DFT results

Calculations on hexagonal CuNi4La [P-6m2] with r2SCAN yield a principal component of the electric field gradient at the lanthanum site of 7.65 ×10²¹ V/m², an asymmetry parameter of the electric field gradient at La of 0.00, a magnitude of e²qQ/h at the La site of 38.1 MHz, a highest ν_NQR(La) of 8.17 MHz, a principal component of the electric field gradient at the copper site of -6.17 ×10²¹ V/m² and an asymmetry parameter of the electric field gradient at Cu of 0.00.

Calculations on LaSbO [I4/mmm] with r2SCAN yield a lanthanum 5d occupation number per atom of 1.4, an occupied La 5d band center relative to the Fermi level of -4.29 eV, a lanthanum 4f occupation number per atom of 0.2, an occupied La 4f band center relative to the Fermi level of -3.41 eV, an antimony 5s occupation number per atom of 1.7 and an occupied Sb 5s band center relative to the Fermi level of -9.28 eV.

Calculations on orthorhombic Sn4Pd4Sc3 [Immm] with r2SCAN yield a density of states at the Fermi level with spin-orbit coupling of 0.66 per eV per atom.

Calculations on tetragonal W6VNb [P4/mmm] with r2SCAN yield a density of states at the Fermi level with spin-orbit coupling of 0.38 per eV per atom and a cohesion energy calculated with SO coupling of 7.13 eV/atom.

Calculations on a crystalline Ru/a-HfO2 gate stack with r2SCAN with HSE06 band edges (remark: a learned potential made the glass; doubtful) yield a hole barrier height of 3.415 eV.

Calculations on hexagonal Ga2CaBaSi2 [P63/mmc] with r2SCAN yield a ΔE_f of -0.54 eV/atom.

Calculations on tetragonal Nb3Si2(100) grown on antiperovskite K3OI(100) with r2SCAN+rVV10 (remark: this method failed a lab check: work of separation) yield a work per unit area to separate the interface into two free surfaces of 1.97 J/m2.

With HSE06, we obtain for tetragonal Sn2SrBa2O7 [I4/mmm] (at p = 10 GPa) a theoretical electronic band gap of 4.46 eV.

Calculations on LaAlF6 [Fm-3m] with r2SCAN (remark: doubtful) yield a hole eff. mass (directional harmonic avg.) of 5.808 m_e.

With r2SCAN+U and HSE06, we obtain for monoclinic BaTi2P4O14 [C2/c] an electronic dielectric constant of 2.86, an ionic dielectric constant ε_ion of 7.02, a refractive index n of 1.69, a n_max − n_min of 0.043, an electronic zero-frequency reflectivity R(0) of 0.066 and an electronic polarizability of 24.9 Å³ per formula unit.

With r2SCAN, we obtain for tetragonal Zn2HgCdS4 [I-4] (cell parameters taken from CdHgZn2Se4) a lowest Γ-point phonon frequency excluding acoustic modes (imaginary reported as negative) of 40.11 cm⁻¹.

Calculations on orthorhombic Cs4AtCl3 [Cmmm] with r2SCAN+rVV10 yield an energy above the ground-state hull of 67 meV atom⁻¹, a ρ_calc of 3.83 g cm⁻³ and an energy of formation including the spin-orbit interaction of -2.065 eV/atom.

With r2SCAN + SOC, we obtain for electron carriers in tetragonal sodium alanate a Seebeck coefficient S at T = 900 K and doping concentration 1e+18 cm⁻³ of -724 μV K⁻¹, a Seebeck coefficient S at T = 900 K and doping concentration 1e+19 cm⁻³ of -526 μV K⁻¹, a Seebeck coefficient S at T = 900 K and doping concentration 1e+20 cm⁻³ of -336 μV K⁻¹ and a Seebeck coefficient S at T = 900 K and doping concentration 1e+21 cm⁻³ of -174 μV K⁻¹.

With r2SCAN with HSE06 band edges, we obtain for the point defect Cu(i) in orthorhombic Ca4CN4 [Pnma] (at the allowed chemical potentials that minimize its formation energy) (remark: further charges may be stable) an energy of formation for net charge 0 with the electron chemical potential at the VBM of 3.46 eV, an energy of formation for net charge -1 with the electron chemical potential at the VBM of 4.94 eV and an energy of formation for net charge -2 with the electron chemical potential at the VBM of 7.53 eV.

Calculations on trigonal Dy2O2CN2 [P-3m1] with r2SCAN yield an average on-site force constant of Dy of 255 N/m, an average on-site force constant of C of 871 N/m, an average on-site force constant of O of 205 N/m and an average on-site force constant of N of 491 N/m.

With r2SCAN+U, we obtain for monoclinic PdFe2O5 [C2/c] an elastic modulus c44 of 88.5 GPa, an elastic modulus c55 of 82.4 GPa, an elastic modulus c66 of 77.0 GPa, an elastic modulus c15 of 33.1 GPa, an elastic modulus c25 of 11.6 GPa and an elastic modulus c35 of -10.3 GPa.

Calculations on ZrNi6Si4 [P-6m2] with r2SCAN yield a partial DOS of Zr 4d states at E_F per eV and Zr atom of 1.47, a partial DOS of Ni 3d states at E_F per eV and Ni atom of 0.75 and a partial DOS of Si 3p states at E_F per eV and Si atom of 0.31.

Calculations on hexagonal InY2N [P63/mmc] with r2SCAN yield a magnetization M of 0.00 μB/atom.

With HSE06, we obtain for ScSbTe [Pnma] a theoretical electronic band gap of 0.27 eV.

Calculations on Be on B's site in HoAl3(BO3)4 [R32] (site 9e at 0.44 0 0.5) with r2SCAN with HSE06 band edges (remark: further charges may be stable) yield a number of unpaired spins in charge state 0 of 1 and a number of unpaired spins in charge state -1 of 0.00.

With r2SCAN, we obtain for the (110) surface of Ta2MnFe [Fm-3m] (6.4 Å film) a DOS near E_F (about ±0.2 eV) of 0.853 states/eV per atom, a spin polarization near the Fermi level of -4.23 % and a maximum local spin moment of 3.082 μ_B.

With r2SCAN+rVV10 with HSE06 band edges, we obtain for the point defect C(Sb) in orthorhombic MgCaSrSbAs [Cmc21] (at the allowed chemical potentials that minimize its formation energy) (remark: further charges may be stable) a formation energy (E_F = E_g/2) of 3.18 eV.

With LDA, we obtain for orthorhombic Mg3PdIr2 [Cmmm] a DOS near E_F (about ±0.2 eV) of 0.461 states/eV per atom.

Calculations on ScNb2Se [P4/nmm] with r2SCAN yield a modulus of elasticity in shear of 35.3 GPa and a Young's modulus of 88 GPa.